formula	symmetry	system	method	result
RbAu(SeO4)2	C2/m	-	r2SCAN	isochoric molar heat capacity at 50 K 66 J/(mol K); isochoric molar heat capacity at 100 K 121 J/(mol K); isochoric molar heat capacity at 200 K 186 J/(mol K); isochoric molar heat capacity at 298 K 223 J/(mol K); isochoric molar heat capacity at 600 K 272 J/(mol K); isochoric molar heat capacity at 1000 K 288 J/(mol K)
Sc2MnPt3Si4	P-4m2	-	r2SCAN	energy above hull (E_hull) 19 meV atom⁻¹; cohesive energy of the solid 5.66 eV/atom; total density of states (TDOS) at E_F 0.34 per eV per atom; unenhanced Sommerfeld coefficient γ 8.0 mJ/(mol K²); calculated density 8.73 g cm⁻³; formation energy per atom including spin-orbit coupling -0.956 eV/atom
(100)-oriented Zr2Ni2Sb surface	P4/mbm	10.2 Å film	PBEsol+DMFT	electronic heat capacity coefficient 7.200 mJ/(mol K²)
RhPt3	P4/nmm	-	PBEsol+DMFT	electronic heat capacity coefficient 17.472 mJ/(mol K²)
RaCo2N2	I4/mcm	-	r2SCAN	cohesive energy of the solid 4.40 eV/atom; total density of states (TDOS) at E_F 0.21 per eV per atom; unenhanced Sommerfeld coefficient γ 2.50 mJ/(mol K²); calculated density 7.14 g cm⁻³; formation energy per atom including spin-orbit coupling -0.301 eV/atom
MgTaZn2	P4/mmm	-	r2SCAN	energy above hull (E_hull) 95 meV atom⁻¹; cohesive energy of the solid 3.19 eV/atom; total density of states (TDOS) at E_F 0.27 per eV per atom; unenhanced Sommerfeld coefficient γ 2.56 mJ/(mol K²); calculated density 8.65 g cm⁻³; formation energy per atom including spin-orbit coupling -0.040 eV/atom
Ca2YbSe3	P-3m1	-	r2SCAN+rVV10	energy above hull (E_hull) 6 meV atom⁻¹; cohesive energy of the solid 4.78 eV/atom; total density of states (TDOS) at E_F 0.30 per eV per atom; unenhanced Sommerfeld coefficient γ 4.26 mJ/(mol K²); calculated density 5.36 g cm⁻³; formation energy per atom including spin-orbit coupling -2.306 eV/atom
Y5Ge2O12	C2/m	-	r2SCAN, harmonic, at constant volume	harmonic heat capacity C_V at 298 K (r2SCAN) 372 J/(mol K)
Y2CrO6	C2/c	-	r2SCAN	vib. entropy (50 K) 12.6 J/(mol K); vib. entropy (100 K) 47.7 J/(mol K); vib. entropy (200 K) 123.3 J/(mol K); vib. entropy (298 K) 184.5 J/(mol K); vib. entropy (600 K) 317.7 J/(mol K); vib. entropy (1000 K) 425.7 J/(mol K)
La2Mg7	R-3m	-	r2SCAN	energy above hull (E_hull) 40 meV atom⁻¹; cohesive energy of the solid 2.30 eV/atom; total density of states (TDOS) at E_F 0.74 per eV per atom; unenhanced Sommerfeld coefficient γ 15.66 mJ/(mol K²); calculated density 3.06 g cm⁻³
Ca6Sn2NF	Fm-3m	-	r2SCAN	isochoric molar heat capacity at 50 K 70 J/(mol K); isochoric molar heat capacity at 100 K 151 J/(mol K); isochoric molar heat capacity at 200 K 211 J/(mol K); isochoric molar heat capacity at 298 K 230 J/(mol K); isochoric molar heat capacity at 600 K 244 J/(mol K); isochoric molar heat capacity at 1000 K 248 J/(mol K)
V2MoTe6	C2/m	-	r2SCAN+rVV10	energy above hull (E_hull) 122 meV atom⁻¹; cohesive energy of the solid 3.78 eV/atom; total density of states (TDOS) at E_F 0.18 per eV per atom; unenhanced Sommerfeld coefficient γ 3.87 mJ/(mol K²); calculated density 6.87 g cm⁻³; formation energy per atom including spin-orbit coupling -0.341 eV/atom
(001)-oriented Pt2Ni5 surface	I4/mmm	12.0 Å film	PBEsol+DMFT	electronic heat capacity coefficient 88.20 mJ/(mol K²)
Y3Pt8Ag	R3m	-	r2SCAN	energy above hull (E_hull) 2 meV atom⁻¹; cohesive energy of the solid 6.06 eV/atom; total density of states (TDOS) at E_F 0.53 per eV per atom; unenhanced Sommerfeld coefficient γ 14.9 mJ/(mol K²); calculated density 14.65 g cm⁻³; formation energy per atom including spin-orbit coupling -0.989 eV/atom
RbTl2U3Se8	Cm	-	r2SCAN+rVV10	energy above hull (E_hull) 71 meV atom⁻¹; cohesive energy of the solid 4.44 eV/atom; total density of states (TDOS) at E_F 0.11 per eV per atom; unenhanced Sommerfeld coefficient γ 3.6 mJ/(mol K²); calculated density 6.42 g cm⁻³; formation energy per atom including spin-orbit coupling -1.210 eV/atom
(001)-oriented Co2Pt2Ni3 surface	I4/mmm	12.2 Å film	PBEsol+DMFT	electronic heat capacity coefficient 185.57 mJ/(mol K²)